{"formula": "Ti8Al2C3NO2", "sg": "Cm, monoclinic", "xc": "MACE-MPA-0 (machine-learned potential)", "unit cell volume (Z = 2) [Å³]": 376.8}
{"formula": "LaTiN2", "sg": "Pmmn", "xc": "r²SCAN", "unit cell volume [Å³]": 111.9, "number of formula units Z": 2}
{"formula": "geversite (PtSb2)", "xc": "rev-vdW-DF2", "unit cell volume (12 atoms) [Å³]": 278.0, "volume per atom [Å³]": 23.17}
{"formula": "Ca4Pb6As6O24BrCl", "sg": "P-3, trigonal", "xc": "LDA", "volume of the conventional unit cell [Å³]": 616.1, "number of formula units Z": 1}
{"formula": "CdHfO3", "sg": "R3c", "xc": "r²SCAN", "unit cell volume (hexagonal axes, 30 atoms) [Å³]": 382.8}
{"formula": "K3Ta2AsSe11", "sg": "Cc", "xc": "revTPSS", "unit cell volume [Å³]": 1952, "number of formula units Z": 4}
{"formula": "Cd4SnSe2Te3", "sg": "C2, monoclinic", "xc": "PET-OMAD-S (machine-learned potential)", "volume of the conventional unit cell [Å³]": 515.8, "number of atoms in the cell": 20}
{"formula": "BiBO3", "sg": "P213, cubic", "xc": "r²SCAN", "unit-cell volume (Z = 4) [Å³]": 272.0, "volume per atom [Å³]": 13.60}
{"formula": "wurtzite CdS", "sg": "P63mc, hexagonal", "xc": "PBEsol+D3", "cell volume (Z = 2) [Å³]": 97.54}
{"formula": "WMo3N4", "sg": "P-3m1, trigonal", "xc": "MACE-MPA-0 (machine-learned potential)", "cell volume V [Å³]": 79.46, "number of formula units Z": 1}
{"formula": "Th2CoN3", "sg": "Immm, orthorhombic", "xc": "r²SCAN", "cell volume [Å³]": 168.9, "number of formula units Z": 2}
{"formula": "Li6CuFe2O10", "sg": "P-1, triclinic", "xc": "r²SCAN+U", "unit-cell volume (Z = 1) [Å³]": 215.8, "volume per atom [Å³]": 11.36}